compound	space group	case	theory	remark	Seebeck coefficient at 900 K and a carrier concentration of 1e+18 cm⁻³ [μV K⁻¹]	Seebeck coefficient at 900 K and a carrier concentration of 1e+19 cm⁻³ [μV K⁻¹]	Seebeck coefficient at 900 K and a carrier concentration of 1e+20 cm⁻³ [μV K⁻¹]	Seebeck coefficient at 900 K and a carrier concentration of 1e+21 cm⁻³ [μV K⁻¹]
Rb₂PaF₇	C2/c	electron carriers	r2SCAN with spin–orbit coupling	The electrons are so heavy that they may hop rather than move in bands, which the calculation assumes	-895	-697	-498	-299
Li₃AlN₂	Ia3̄	electron carriers	r2SCAN with spin–orbit coupling	-	-616	-419	-227	-76
TmAgSn	P6₃mc	electron carriers	hybrid DFT (HSE06)	-	-28	-28	-29	-31
RhSbS₄	C2/m	valence-band holes	HSE06 with spin–orbit coupling	-	720	522	326	152